| crystal | space group | case | functional | remark | surface formation energy [J m⁻²] |
|---|---|---|---|---|---|
| La2Rh2Pd | Immm | (100) surface, 9.1 Å film | GGA-PBEsol | - | 1.28 |
| (10-11) AlB2-type yttrium diboride surface | - | 20.5-Å-thick slab | HSE12 | doubtful: it includes the strain energy of another functional's geometry | 1.90 |
| (110) tetragonal Al4NbRu5 surface | P4/mmm, no. 123 | 8.6-Å-thick slab | PET-OMAD-S (machine-learned potential) | - | 2.38 |
| (010) monoclinic GaGe3Ni4 surface | Cm, no. 8 | NSP calculation | r²SCAN | - | 1.41 |
| (110) tetragonal Pb4SeSnTe4 surface | I4mm, no. 107 | 6.4-Å-thick slab | PET-OMat-S (machine-learned potential) | - | 0.08 |
| (10-14) rhombohedral Ba3Mo2O9 surface | R-3c, no. 167 | - | r²SCAN | - | 0.59 |
| orthorhombic copper(II) selenide (CuSe) | Cmcm, no. 63 | (001) surface | r²SCAN | - | 0.30 |
| (20-1) monoclinic BiGa7Se20 surface | Cm, no. 8 | - | r2SCAN+rVV10 | - | 0.14 |
| karrooite (MgTi2O5) | Cmcm | (010) surface | r²SCAN | - | 0.92 |
| (110) tetragonal PdRe3Ti4 surface | P4/mmm, no. 123 | - | r²SCAN | - | 2.79 |
| (100) orthorhombic IrPtSi2Zr2 surface | Pmn2_1, no. 31 | 5.8-Å-thick slab | r2SCAN+rVV10+SOC | - | 2.73 |
| (0001) hexagonal Fe2ILa2 surface | P6_3/mmc, no. 194 | half a plane of I termination above La | r2SCAN+rVV10 | - | 0.52 |
| V5Si4 | P41212 | (101) surface | GGA-PBEsol | - | 2.30 |
| (10-14) rhombohedral Au7Bi4CoSb12 surface | R-3, no. 148 | NSP calculation | r²SCAN | perhaps lowered by a distortion | 0.50 |
| Ag6SiF12 | R-3 | (0001) surface, ending in 3 F over 3 F and 3 Ag | r²SCAN | - | 0.21 |
| trigonal langasite (La3Ga5SiO14) | P3, no. 143 | (2-1-11) surface | r²SCAN | - | 1.09 |
| (210) cubic InO3Pa surface | Pm-3m, no. 221 | - | r²SCAN | - | 0.70 |
| (010) orthorhombic AsS4Sc5 surface | Immm, no. 71 | - | r²SCAN | - | 0.65 |
| (111) tetragonal La2SbTe3 surface | P4/nmm, no. 129 | - | r2SCAN+rVV10 | - | 0.64 |
| (100) monoclinic Bi2MnO6Ti surface | P2_1, no. 4 | - | r2SCAN+U | - | 0.87 |
| (112) tetragonal Be2InLiTe4 surface | I-4, no. 82 | - | r2SCAN+rVV10 | - | 0.62 |
| Pd2SnP | Pnma | (100) surface, 13.8 Å film | MS-B86bl | doubtful: it includes the strain energy of another functional's geometry | 0.92 |
| (010) orthorhombic Co2Ni3Pd2 surface | Imm2, no. 44 | 8.8-Å-thick slab | r²SCAN | - | 2.20 |
| (10-12) hexagonal Hf5Te3 surface | P6_3/mcm, no. 193 | - | r²SCAN | perhaps lowered by a distortion | 0.36 |